Simulation summary

r2SCAN+rVV10 gives barium gallium telluride (BaGa₂Te₄) (Cccm) a theoretical volume deformation potential of the minimum direct band gap of 1.95 eV and a modulus of hydrostatic compression of 25.1 GPa. r2SCAN+rVV10 predicts that gratonite Pb₉As₄S₁₅ has a theoretical volume deformation potential of the minimum direct band gap of 2.88 eV and a modulus of hydrostatic compression of 34.9 GPa. r2SCAN+U+rVV10 gives Fe₂(C₂O₄)(HPO₄)₂·2H₂O (P-1) a theoretical volume deformation potential of the minimum direct band gap of -0.11 eV, a volume dependence of the magnetic moment, ∂ln m/∂ln V of 0.01 and a modulus of hydrostatic compression of 39.8 GPa. r2SCAN+rVV10 gives thallium lead iodide (Cmcm) a theoretical volume deformation potential of the minimum direct band gap of 1.14 eV and a modulus of hydrostatic compression of 21.7 GPa. r²SCAN predicts that GdF3 (Pnma) has a theoretical volume deformation potential of the minimum direct band gap of -6.37 eV, a volume dependence of the magnetic moment, ∂ln m/∂ln V of 0.01 and a modulus of hydrostatic compression of 123 GPa. r2SCAN+rVV10 predicts that bismuthyl nitrate (Aem2) has a theoretical volume deformation potential of the minimum direct band gap of 0.09 eV and a modulus of hydrostatic compression of 38.5 GPa. r2SCAN+rVV10 predicts that BiAsSe3 (P21/m) has a theoretical volume deformation potential of the minimum direct band gap of 1.99 eV and a modulus of hydrostatic compression of 16.9 GPa. r2SCAN+U predicts that PbMn₃(PO₄)₃ (Imma) has a theoretical volume deformation potential of the minimum direct band gap of -1.14 eV, a volume dependence of the magnetic moment, ∂ln m/∂ln V of 0.11 and a modulus of hydrostatic compression of 107 GPa.